[DFT-r2SCAN] ZrPdAl (No. 189): D(EF) = 0.30 per eV per atom
[DFT-r2SCAN] Sr4Ti4O11 (P4/mmm): magnetization M = 0.0 μ_B/atom
[DFT-r2SCAN] Zn3MnSe4 (No. 215) (remark: without scattering by spins): aa component of the lattice thermal conductivity tensor at room temperature (BTE with r2SCAN force constants) = 12.67 W/(m·K), b-axis κl at room temperature obtained by solving the BTE with the r²SCAN functional = 12.67 W/(m·K), lattice contribution to the c-axis thermal conductivity at room temperature from Boltzmann transport theory at the r2SCAN level = 12.67 W/(m·K), isotopically pure average lattice thermal conductivity at room temperature (r2SCAN, BTE) = 13.11 W/(m·K), κL along the highest-κ direction at room temperature (r2SCAN, BTE) = 12.67 W/(m·K)
[DFT-r2SCAN] Tl6Si2O7 (No. 147): formation energy = -1.7 eV/atom
[RPBE] U2Tc(010) surface (No. 65) (remark: on (010), next to Tc and U): DFT-RPBE energy of side-by-side N2 dissociation products = -2.36 eV, RPBE energy of the N2 dissociation transition state relative to the gas-phase molecule and clean surface = -0.374 eV
[DFT-HSE06] Pb2V3O9 (No. 1): magnitude of the largest V magnetic moment within atomic spheres = 0.72 μB
[r²SCAN+rVV10] SrSn2As2 (0001)/MgB7 (011) junction (remark: this method failed a lab check: work of separation): interfacial work of separation = 1.26 J/m²
[GLLB-SC] C14H12N2O4 (P-1), at 3 GPa: orientationally averaged effective hole mass (harmonic average) = 2.532 mₑ
[DFT-r2SCAN] cubic Laves phase TiCo2: largest atom-resolved magnetic moment = 1.54 μB, magnetization = 0.64 T, spin polarization ratio at the Fermi energy (absolute value) = 18 %
[DFT-HSE06] TiCoGe (Pnma) (remark: doubtful: it includes the strain energy of another functional's geometry): formation energy = -0.5 eV/atom
[DFT-r2SCAN] Cs2Tl2PtO6 (No. 12): formation energy = -1.0 eV/atom
[SevenNet-l3i5 (machine-learned potential)] Cu2SiS3 (No. 36), -1% equibiaxial strain in (001): strain-induced change in total energy = 1.669 meV per atom, direction-averaged in-plane stress σip (positive for tension) = -1.513 GPa
[r²SCAN+rVV10 shifted to the HSE06 gap] LiSrInAs2 (No. 12): RI at 589 nm (along b) = 3.27, refractive index n for 589 nm light polarised at 36° to the c axis = 3.46, refractive index at 589 nm in a direction 45° from the a axis = 3.68
[r²SCAN+rVV10] Li3SrNiBi5 (No. 11): magnetization M = 0.0 μ_B/atom
[DFT-r2SCAN] Sc6BiSb3As2 (No. 12): unscreened Drude plasma energy = 2.56 eV, minimum Drude plasma frequency over polarization directions = 2.50 eV, energy of the lowest plasmon mode = 16.07 eV, αs (opaque sample) = 56 %, visible light transmittance of a 10 nm film = 31 %, width of the photon-energy range with hyperbolic dispersion = 0.00 eV
[r²SCAN shifted to the HSE06 gap] SrLaCuOsO6 (No. 1): n∞ = 2.43, ε∞ = 5.88, real refractive index (589 nm) = 2.73, zero-frequency electronic birefringence Δn(0) = 0.309, refractive-index anisotropy at 589 nm = 0.625, direct absorption onset at α = 1 μm⁻¹ = 2.47 eV